## KBiNi2O4 in P4/mmm
r2SCAN+rVV10 results
volume of the unit cell: 103.3 Å³
number of atoms in the cell: 8

## Pr2YPt2 in R-3
r2SCAN results
volume of the unit cell (hexagonal axes, 45 atoms): 1176 Å³

## In2Te3 in Imm2
r2SCAN0 results
volume of the unit cell: 368.1 Å³
number of atoms in the cell: 10

## CuInSnSe4 in I-4
r2SCAN results
volume of the unit cell: 378.8 Å³
number of atoms in the cell: 14

## ScAlO3 in P21/m
LDA results
volume of the unit cell: 114.5 Å³
number of formula units Z: 2

## Tl3RuF6 in Fm-3m
SevenNet-l3i5 (machine-learned potential) results
volume of the unit cell (Z = 4): 813.8 Å³

## HfTi2Al4 in I4/mmm
r2SCAN+SOC results
volume of the unit cell (14 atoms): 237.0 Å³

## TaB in Fm-3m
r2SCAN results
volume of the unit cell: 96.29 Å³
number of formula units Z: 4

## MgMnSnO4 in Imma
r2SCAN+U results
volume of the unit cell: 340.2 Å³
number of formula units Z: 4

## rock-salt SnSe in Fm-3m
TPSS results
volume of the unit cell (Z = 4): 219.3 Å³
volume per atom: 27.42 Å³

## Ba2SrZr2Nb2O12 in R-3m
SevenNet-l3i5 (machine-learned potential) results
volume of the unit cell (hexagonal axes, Z = 3): 851.3 Å³

## Na2CrO2 in Immm
PBEsol results
volume of the unit cell: 134.2 Å³
number of formula units Z: 2
volume per atom: 13.42 Å³

## CsSmGeSe4 in P212121
r2SCAN results
volume of the unit cell (28 atoms): 901.6 Å³
volume per atom: 32.20 Å³

## HgZn2Cd2STe4 in C2
PBEsol results
volume of the unit cell (20 atoms): 588.9 Å³
volume per atom: 29.44 Å³

## TaNbS5 in Pm
r2SCAN results
volume of the unit cell (Z = 1): 172.3 Å³
volume per atom: 24.62 Å³

## Ra2TaMoO6 in Fm-3m
r2SCAN+U results
volume of the unit cell (Z = 4): 576.8 Å³